Formula; Theory; Remark; Result
amorphous 78SnO2–22Ga2O3 (mol%); r²SCAN+rVV10; a learned potential made the glass; "density 6.189 g/cm³; Young's modulus 129 GPa; mean coordination of the cations 5.47; mean bond length 2.017 Å; formation energy -1.82 eV/atom"
a-Al0.88Si0.12O0.624N0.624; r²SCAN+rVV10; a learned potential made the glass; density 3.09 g/cm³